Task: estimate the DFT-HSE06 result for Na3MoN3 (space group Cc).
Answer: computed least direct gap 2.52 eV and computed band gap with spin-orbit coupling 2.52 eV

Q: What does PET-MAD-S 1.6+D3(BJ) (machine-learned potential) give for orthorhombic HgZn2SeTe2 (space group No. 44) (+1% axial strain along [010] at fixed cross-section)?
A: The lowest optical phonon at the zone centre (negative if imaginary) is 26.34 cm⁻¹.

Q: What does DFT-r2SCAN give for Ti5Cr (space group Cmmm) (remark: With all its spins parallel, the crystal lies 48 meV per spin above this order in r2SCAN, which is far less than in the model. So its spins don't follow the model, and none of these values can be relied on)?
A: The mean spins within spheres (Cr) is 3.18 μB.

Q: What does DFT-r2SCAN give for the rhombohedral V2Ru3Ge2 (11-20) surface (space group No. 160) (film thickness 4.1 Å)?
A: The work function is 4.5 eV.

Task: estimate the r2SCAN+rVV10 result for orthorhombic Ag2HgGeSe3S (space group No. 31).
Answer: net moment 0.0 μB per atom

Q: What does DFT-r2SCAN give for wurtz-kesterite Cu2ZnSiS4 (temperature: 300 K)?
A: The cubic forces at classical thermal displacements percent of harmonic is 19, the four phonon percent of heat carrying phonons scattering is 12 and the tunnelling percent of conductivity is 2.

Task: estimate the r2SCAN+rVV10 result for monoclinic C3H5LiO2 (space group No. 14).
Answer: elastic constant (C46) 2.3 GPa

Task: estimate the PET-OMAD-S (machine-learned potential) result for rhombohedral KCu2BiCl6 (space group No. 148).
Answer: energy of formation -1.0 eV per atom

Task: estimate the DFT-r2SCAN result for Ba8RhPt2In (space group P2/m).
Answer: colour CIELAB (L*) 76, colour CIELAB (a*) -1, colour CIELAB (b*) 18 and colour CIELAB (C*) 18

Task: estimate the r2SCAN+rVV10 result for orthorhombic Hg2TaF6 (space group No. 65).
Answer: states at the Fermi level per eV per atom of its element (Hg 5d) 0.005, states at the Fermi level per eV per atom of its element (Ta 5d) 0.005 and states at the Fermi level per eV per atom of its element (F 2p) 0.003

Q: What does DFT-r2SCAN give for ScHf4S8 (space group R-3m)?
A: The interband ε2 (3 eV) is 10 and the interband ε2 (5 eV) is 5.3.

Q: What does SevenNet-l3i5 (machine-learned potential) give for tetragonal HfBi2 (space group No. 129)?
A: The lowest optical phonon at the zone centre (negative if imaginary) is 35.00 cm⁻¹.

Q: What does the study of a defect (r2SCAN, against HSE06's band edges) give for an O vacancy defect in orthorhombic SrLaAlO4 (space group No. 63)?
A: The mid-gap formation energy of an O vacancy at the oxygen-poor limit is -1.40 eV.

Q: What does DFT-r2SCAN give for cubic Fe15Ir (space group No. 221)?
A: The colour CIELAB (L*) is 78, the colour CIELAB (a*) is 0.00, the colour CIELAB (b*) is 4 and the colour CIELAB (C*) is 4.

Task: estimate the PBEsol+SOC result for tetragonal Y2Au3GaAl4 (space group No. 115).
Answer: superconducting gap 0.045 meV, London penetration depth 50 nm, coherence length 2200 nm, Sommerfeld coefficient with phonon enhancement 13 mJ/(K² mol of formula units), states of both spins at Fermi level 0.37 per eV per atom and plasma energy 4.7 eV

Q: What does PET-OMat-S (machine-learned potential) give for the cubic NbRuNiAl (110) surface (space group No. 216) (film thickness 8.6 Å)?
A: The surface energy is 1.8 J/m².

Task: estimate the DFT-r2SCAN result for triclinic HfTi3O8 (space group No. 2).
Answer: Frohlich coupling (hole) 2.7 and Frohlich coupling (electron) 5.5

Task: estimate the r2SCAN+rVV10 result for monoclinic Cu3Te4 (space group No. 12).
Answer: electrons per atom (filled shells, Cu 3d) 9.7, band centre from the Fermi level (filled shells, Cu 3d) -3.14 eV, electrons per atom (filled shells, Te 5s) 1.9, band centre from the Fermi level (filled shells, Te 5s) -11.68 eV, electrons per atom (filled shells, Te 5p) 4.3 and band centre from the Fermi level (filled shells, Te 5p) -3.37 eV

Q: What does r2SCAN+rVV10 with HSE06 band edges give for a film of hexagonal MoSe2(0001) on trigonal BaMg2Sb2(0001)?
A: The valence offset (film less substrate) is -0.945 eV and the conduction offset (film less substrate) is -0.710 eV.

Task: estimate the DFT-HSE06 result for hexagonal AgAuIn2O4 (space group No. 187).
Answer: computed band gap 0.7 eV

Task: estimate the DFT (LDA) result for rhombohedral NaYS2 (space group No. 166).
Answer: computed smallest direct gap 2.936 eV

Q: What does DFT-HSE06 give for monoclinic YBiO4 (space group No. 15) (lattice parameters set to LaBiO4 values)?
A: The computed smallest direct gap is 2.061 eV.

Task: estimate the DFT-r2SCAN result for orthorhombic Zr4Rh3Cu (space group No. 47).
Answer: electrons per atom (filled shells, Zr 4d) 3.0, band centre from the Fermi level (filled shells, Zr 4d) -2.77 eV, electrons per atom (filled shells, Rh 4d) 8.3, band centre from the Fermi level (filled shells, Rh 4d) -3.27 eV, electrons per atom (filled shells, Cu 3d) 9.7 and band centre from the Fermi level (filled shells, Cu 3d) -3.43 eV

Task: estimate the DFT-r2SCAN result for rhombohedral Hf3Zr3NbN8 (space group No. 166).
Answer: electrons per atom (filled shells, N 2p) 4.1 and band centre from the Fermi level (filled shells, N 2p) -4.94 eV